DFT results

Within LDA, AsP3 (R3) is found to have a cell volume V (hexagonal axes) of 228.2 Å³, a number of formula units Z of 3 and a volume per atom of 19.02 Å³.
Within r²SCAN+rVV10, Na2Ba3Po2F4 (I4/mmm) is found to have a cell volume V (Z = 2) of 566.9 Å³.
anatase titanium(IV) oxide was studied in PET-MAD-S 1.6 (machine-learned potential), where its cell volume V equals 136.0 Å³ and its number of formula units Z equals 4.
Within r²SCANh, Ra2YNbO6 (Fm-3m) is found to have a cell volume V of 618.8 Å³ and a number of formula units Z of 4.
Within HSE, MgZn5CdSe7 (Cm) is found to have a cell volume V (28 atoms) of 682.2 Å³ and a volume per atom of 24.36 Å³.
Ta2W6HgBi (P4/nmm) was studied in r²SCAN+rVV10, where its cell volume V (20 atoms) equals 374.0 Å³.
Within HSEsol, spinel CdRh2O4 is found to have a cell volume V of 654.1 Å³, a number of formula units Z of 8 and a volume per atom of 11.68 Å³.
Ir4Sb4Te3S (R3) was studied in HSE, where its cell volume V (hexagonal axes) equals 759.5 Å³ and its number of formula units Z equals 3.
Within GGA-PBEsol, BaSrZr2O6 (Imm2) (remark: doubtful) is found to have a cell volume V of 283.5 Å³ and a number of formula units Z of 2.
Pt3Pd3Ge2Si (P-6) was studied in r²SCAN, where its cell volume V (9 atoms) equals 135.8 Å³.
Within MACE-MPA-0 (machine-learned potential), ZrNbRuC (P63mc) is found to have a cell volume V of 118.8 Å³ and a number of formula units Z of 2.
La2W4SiGe3C2 (I4mm) was studied in MACE-MPA-0 (machine-learned potential), where its cell volume V equals 406.7 Å³ and its number of formula units Z equals 2.
Nb4InC2Bi (P-6m2) was studied in GGA-PBEsol, where its cell volume V equals 127.4 Å³, its number of formula units Z equals 1 and its volume per atom equals 15.93 Å³.
Sr3S2Se (P-3m1) was studied in LDA, where its cell volume V (Z = 1) equals 161.6 Å³ and its volume per atom equals 26.94 Å³.
Within GGA-PBE, wurtzite InN (P63mc) is found to have a cell volume V (Z = 2) of 64.37 Å³ and a volume per atom of 16.09 Å³.
Within LDA, Ge2SbScS5 (P3m1) is found to have a cell volume V (Z = 1) of 180.4 Å³.